DFT results

Task: estimate the HSE06 hybrid DFT result for strontium dinitrate [Pa-3, no. 205].
Answer: computed band gap 5.88 eV

Q: What does r2SCAN meta-GGA give for ZrPdIn2 [Cmcm]?
A: The lattice constant a is 4.433 Å, the lattice constant b is 10.48 Å, the lattice constant c is 6.987 Å, the density is 8.746 g/cm³, the mean distance to the nearest neighbour is 2.731 Å and the shortest distance between two atoms is 2.685 Å.

Task: estimate the r2SCAN+U result for FeIn2O4 [I41/amd].
Answer: mean Bader basin volume (Fe) 12.7 Å³, mean Bader basin volume (In) 11.4 Å³ and mean Bader basin volume (O) 13.8 Å³

Task: estimate the r2SCAN meta-GGA result for Ru4VTi3 [Pmmm, no. 47].
Answer: elastic constant (C44) 144 GPa, elastic constant (C55) 94.7 GPa and elastic constant (C66) 96.0 GPa

Q: What does r2SCAN+U give for FeNiTeO6 [P42nm, no. 102]?
A: The volume is 10.5 Å³/atom.

Task: estimate the r2SCAN+rVV10 shifted to the HSE06 gap result for CsTlCaCl6 [P312].
Answer: refractive index at 589 nm (across c) 1.74 and refractive index at 589 nm (along c) 1.72

Q: What does PBEsol+DMFT at 600 K with a fixed double counting, paramagnetic give for CoMnTi2 [Fm-3m, no. 225] (double counting: fixed, bands: pbesol, kelvin: 600)?
A: The paramagnet's gap by DMFT is 0.0 eV, the mass enhancement by DMFT is 1.34, the electronic heat capacity coefficient γ by DMFT, per formula unit is 6.4 mJ/(mol K²), the lasting local moment by DMFT is 0.18 μB and the largest instantaneous local moment along one axis by DMFT is 1.81 μB.

Task: estimate the WC result for Pb2GeSe4 [P21/m, no. 11].
Answer: mean electron mass 0.26 m_e

Task: estimate the r2SCAN meta-GGA result for TaMoN [P4/nmm].
Answer: mean Bader basin volume (Ta) 11.8 Å³, mean Bader basin volume (Mo) 15.0 Å³ and mean Bader basin volume (N) 10.2 Å³

Q: What does r2SCAN+U give for NiZn2SeO6 [C2/c, no. 15]?
A: The bulk over shear modulus is 2.75, the longitudinal sound speed is 6.52 km/s, the transverse sound speed is 3.23 km/s, the mean sound speed is 3.62 km/s, the Debye temperature is 492 K and the minimum lattice thermal conductivity is 1.5 W/(m K).

Task: estimate the r2SCAN meta-GGA result for ordered Mg0.25Cd0.75O [P-43m, no. 215] (under uniaxial strain of +1.5% in the [110] direction).
Answer: lowest optical phonon at the zone centre (negative if imaginary) 77.85 cm⁻¹

Q: What does r2SCAN meta-GGA give for double perovskite MoZnSr2O6 [I4/m, no. 87] (absolute temperature 300 K)?
A: The isochoric heat capacity is 2.71 MJ/(m³ K) and the cubic forces at classical thermal displacements percent of harmonic is 15.

Q: What does r2SCAN meta-GGA give for RhHfP [P21/m, no. 11]?
A: The states at the Fermi level is 0.25 per eV per atom.

Task: estimate the HSE06 hybrid DFT result for Cm2(CN2)NCl [Cmmm].
Answer: computed least direct gap 2.64 eV and computed band gap with spin-orbit coupling 2.48 eV

Q: What does CHGNet 0.3.0 (machine-learned potential) give for FeInO4 [I41md]?
A: The lowest optical phonon at the zone centre (negative if imaginary) is 32.36 cm⁻¹.

Task: estimate the r2SCAN+rVV10 result for AgC3N2H6S [P-1].
Answer: energy of formation -0.08 eV/atom

Q: What does r2SCAN+rVV10 give for Zr3Te4 [P63/m]?
A: The energy of formation is -1.08 eV/atom.

Q: What does HSE06 hybrid DFT give for GaTlK2I4 [P2/m, no. 10]?
A: The computed band gap is 3.58 eV.

Q: What does r2SCAN with HSE06 band edges give for a Mg(Y) center in moskvinite-(Y) (YNa2KSi6O15) (under the most favorable growth conditions for the defect) (remark: further charges may be stable)?
A: The formation energy with Fermi level at valence band top (charge 0) is 1.52 eV and the formation energy with Fermi level at valence band top (charge -1) is 3.72 eV.

Q: What does r2SCAN+rVV10 with HSE06 band edges give for a Va(In) center in In4HgAs4Se [R3m, no. 160] (3a site (0, 0, 0.6), most favorable growth conditions for the defect)?
A: The formation energy with Fermi level in mid gap is 2.24 eV.

Task: estimate the vdW-DF result for ZnPb3S2Se2 [P3m1, no. 156] (remark: doubtful: it relaxed to a cell whose proportions differ from the given one's by over 8%).
Answer: volume 34.0 Å³/atom

Q: What does r2SCAN meta-GGA give for CdRb2O2 [Pbcn, no. 60]?
A: The mean Bader basin volume (Rb) is 25.7 Å³, the mean Bader basin volume (Cd) is 18.8 Å³ and the mean Bader basin volume (O) is 17.8 Å³.

Q: What does HSE06 hybrid DFT give for the Ti 2p3/2 core level of LaTiNbO6 [C2]?
A: The binding energy from the valence band top is 454.97 eV.

Q: What does r2SCAN meta-GGA give for Ta2Nb10RuAu3 [Pmmm]?
A: The states at the Fermi level is 1.14 per eV per atom.

Q: What does r2SCAN with HSE06 band edges give for a S(O) center in wurtzite beryllia [P63mc, no. 186] (remark: further charges may be stable)?
A: The zero phonon line (electron capture at charge +1) is 7.79 eV, the relaxation energy (electron capture at charge +1) is 1.50 eV, the mean phonon energy (electron capture at charge +1) is 94 meV, the lower bound on the Huang Rhys factor (electron capture at charge +1) is 15.9, the classical barrier to nonradiative capture (electron capture at charge +1) is 6.58 eV and the emission peak if radiative (electron capture at charge +1) is 6.29 eV.

Task: estimate the HSE06+BSE result for ZnSr2O2Cl2 [C2/m, no. 12].
Answer: binding energy of the lowest direct exciton 0.884 eV and refractive index at 589 nm with excitons 1.969

Q: What does r2SCAN+rVV10 and r2SCAN give for Ba5Se4S [Immm, no. 71]?
A: The strongest infrared line is 116 cm-1, the strongest infrared line's intensity is 590 km/mol, the total infrared intensity is 2261 km/mol and the highest polar longitudinal frequency is 218 cm-1.

Q: What does HSE06 hybrid DFT give for ordered Ga0.6Al0.4P0.4Sb0.6 [R3m, no. 160] (biaxial ε_∥ = -0.5%, (0001) plane)?
A: The lowest optical phonon at the zone centre (negative if imaginary) is 38.64 cm⁻¹.

Q: What does r2SCAN meta-GGA give for Cu2Ca2As3 [Cmcm, no. 63]?
A: The states at the Fermi level per eV per atom of its element (Ca 3d) is 0.15, the states at the Fermi level per eV per atom of its element (Cu 3d) is 0.19, the states at the Fermi level per eV per atom of its element (As 4s) is 0.015 and the states at the Fermi level per eV per atom of its element (As 4p) is 0.46.

Task: estimate the r2SCAN meta-GGA result for Ga2Zn2ScLa [P-3m1, no. 164].
Answer: states at the Fermi level per eV per atom of its element (La 5d) 1.22, states at the Fermi level per eV per atom of its element (La 4f) 0.060, states at the Fermi level per eV per atom of its element (Sc 3d) 0.95, states at the Fermi level per eV per atom of its element (Zn 3d) 0.021, states at the Fermi level per eV per atom of its element (Ga 4s) 0.009 and states at the Fermi level per eV per atom of its element (Ga 4p) 0.34

Task: estimate the r2SCAN+U result for Sn2CoO5 [Cmcm, no. 63].
Answer: mean field temperature 44 K, Curie Weiss temperature -42 K, magnon bandwidth 7.8 meV and fastest magnon speed 3.8 km/s

Q: What does r2SCAN meta-GGA give for In2Sc6B [Fm-3m, no. 225]?
A: The mean Bader basin volume (Sc) is 14.0 Å³, the mean Bader basin volume (In) is 42.4 Å³ and the mean Bader basin volume (B) is 20.6 Å³.